First-principles data

[a constant relaxation time in r2SCAN with spin-orbit coupling] HgTiO3 (mercury titanate) in C2/m, #12, temperature: 300, doping: 20: constant-relaxation-time thermoelectric power for 10²⁰ electrons/cm³ at 300 K = -149 μV/K, p-type Seebeck coefficient S (CRTA, p = 10²⁰ cm⁻³, T = 300 K) = 358 μV/K
[a constant relaxation time in r2SCAN with spin-orbit coupling] SnCdTl2Se4 in I-42m, #121, temperature: 300, doping: 20: constant-relaxation-time thermoelectric power for 10²⁰ electrons/cm³ at 300 K = -82 μV/K, p-type Seebeck coefficient S (CRTA, p = 10²⁰ cm⁻³, T = 300 K) = 77 μV/K